r2SCAN+rVV10 with HSE06 band edges gives cubic TiN(100) deposited on trigonal BaSb2O6(11-20) (remark: this method failed a lab check: a barrier's change between two metals on one substrate) a ΦBn of 1.21 eV and a ΦBp of 3.65 eV.
r2SCAN+rVV10 predicts that KTlS4 [P1, triclinic] has an electron effective mass at 17° from the a axis of 0.21 m_e, an effective electron mass at 15° to the b* axis of 0.29 m_e and an electron effective mass at 17° from [10−1] of 0.43 m_e.
r2SCAN+rVV10 predicts that CsLi2Cl3 [Pbcn] has an average frequency weighted by the Cs partial VDOS of 50 cm^-1, an average frequency weighted by the Li partial VDOS of 349 cm^-1 and an average frequency weighted by the Cl partial VDOS of 134 cm^-1.
DFT (r2SCAN) predicts that ScMgNi [I4mm, tetragonal] has a CIE 1976 lightness of 72, an a* of 6, a b* value of -7 and a CIE 1976 a,b chroma of 9.